Formula; Space group; Method; Result
TaSSe; P63mc; PBE+D3(BJ); conventional cell volume (6 atoms) 121.1 Å³
Hf-Pd-Cu compound Hf2PdCu2; #127; DFT-PBEsol; "conventional cell volume 159.4 Å³; number of formula units Z 2"
L12 Fe3Pt; #221; LAK; "conventional cell volume (Z = 1) 55.02 Å³; volume per atom 13.75 Å³"
In3AlGaN2P3; #8; DFT-PBE; "conventional cell volume 387.8 Å³; number of atoms in the cell 20"
Si7C; #6; GFN1-xTB (tight binding); "conventional cell volume 151.4 Å³; number of formula units Z 1"
Th5Sn3; P63/mcm; DFT (r2SCAN); conventional cell volume (16 atoms) 501.5 Å³
FeCoAs2; Pmn21; DFT (r2SCAN); conventional cell volume (8 atoms) 107.2 Å³
mercury cadmium oxide HgCdO2; #8; DFT (r2SCAN); "conventional cell volume 369.4 Å³; number of formula units Z 6; volume per atom 15.39 Å³"